Compound; Space group; Theory; Result
PbSrHfNbO6; F-43m; DFT (PBEsol); volume of the unit cell (Z = 4) 537.3 Å³
GeSe3S; Ama2; r2SCAN meta-GGA; "unit cell volume 599.4 Å³; number of formula units Z 4; volume per atom 29.97 Å³"
Cs2TiBr4I2; Immm; DFT (PBEsol); "volume of the conventional unit cell 647.1 Å³; number of formula units Z 2; volume per atom 35.95 Å³"
CaS2; C2/c; HSE06 hybrid DFT; volume of the unit cell (12 atoms) 269.0 Å³
La3Pd5Si; Imma; r2SCAN+rVV10; cell volume (36 atoms) 746.3 Å³
AgTlO2; R-3m; DFT (PBEsol); "unit cell volume (hexagonal axes) 193.7 Å³; number of atoms in the cell 12"
PbSiC2; P-3m1; rev-vdW-DF2; "volume of the unit cell 116.2 Å³; number of formula units Z 2"
Tm4Pt17Al3; P4/mmm; r2SCAN meta-GGA; cell volume V (24 atoms) 383.8 Å³
Hf7Cu10; Cmce; r2SCAN meta-GGA; unit-cell volume (68 atoms) 1064 Å³
zinc blende ZnO; -; PW91; "unit cell volume 98.34 Å³; number of atoms in the cell 8; volume per atom 12.29 Å³"
TlAuS2; P42/m; HSE06+D3; unit cell volume (8 atoms) 225.1 Å³
KBr2F11; I4/mcm; r2SCAN meta-GGA; "unit-cell volume 983.4 Å³; number of atoms in the cell 56"
Sr2Pt4InAs3; P-4m2; r2SCAN meta-GGA; unit cell volume (10 atoms) 206.7 Å³
AgCuO2; Pmmm; r2SCAN meta-GGA; "cell volume V 51.12 Å³; number of formula units Z 1; volume per atom 12.78 Å³"
Tm3PbC; Pm-3m; r2SCAN meta-GGA; "unit cell volume 115.0 Å³; number of formula units Z 1"
Ca4AgAuCu8As6; I-42m; DFT (PBEsol); unit cell volume (40 atoms) 692.9 Å³